First-principles data

DFT (r2SCAN) gives Sc<sub>4</sub>PdAg<sub>2</sub>Ga (R-3m) a B<sub>0</sub> of 96 GPa.

r²SCAN+U predicts that Ca<sub>2</sub>TiWO<sub>6</sub> (P2<sub>1</sub>/c) has a B<sub>0</sub> of 187 GPa.

r²SCAN+rVV10 gives C<sub>24</sub>H<sub>16</sub>Cu<sub>2</sub>FeI<sub>4</sub>N<sub>8</sub> (P-1) a B<sub>0</sub> of 20 GPa.

DFT (PBEsol) predicts that Al<sub>8</sub>P<sub>7</sub>As (F-43m) has a B<sub>0</sub> of 85 GPa.

DFT (r2SCAN) gives BaSrRhNiO<sub>6</sub> (F-43m) a B<sub>0</sub> of 150 GPa.

DFT (r2SCAN) predicts that Sc<sub>3</sub>MgFe<sub>2</sub> (P4/mmm) has a B<sub>0</sub> of 66 GPa.

DFT (r2SCAN) gives cadmium metaarsenate (P-31m) a B<sub>0</sub> of 152 GPa.

DFT (r2SCAN) gives Pd<sub>2</sub>Ag<sub>4</sub>Au<sub>3</sub> (C2/m) a B<sub>0</sub> of 136 GPa.